When Ca2Au3Si (space group R-3m) is calculated with MACE-MPA-0 (machine-learned potential), the formation energy from the elements is -0.56 eV atom⁻¹.